Mn₃Cu(001) surface (P4/nmm); DFT-r2SCAN; surface energy σ 1.94 J/m²
fcc La (Fm-3m), (100) surface, ending in La over La; DFT-r2SCAN; surface energy σ 0.72 J/m²